When PtGe2 (Pnnm, orthorhombic) is calculated with r²SCAN, the near-Fermi-level density of states (DOS, window half-width ≈ 0.2 eV) is 0.349 states/eV per atom, the G_Hill is 60.53 GPa, the Young's modulus (Voigt–Reuss–Hill average) is 156.9 GPa, the Poisson's ratio ν_H in the Hill approximation is 0.296, the longitudinal wave speed c_L in a polycrystal is 4.428 km s⁻¹ and the aggregate shear-wave velocity V_S is 2.384 km s⁻¹.